Simulation summary

Calculations on rocksalt LiCl in Fm-3m, cubic with PBE+D4 yield a cell volume V of 131.3 Å³ and a number of atoms in the cell of 8. With PBEsol, we obtain for wurtzite LiBr a unit cell volume of 99.68 Å³, a number of formula units Z of 2 and a volume per atom of 24.92 Å³.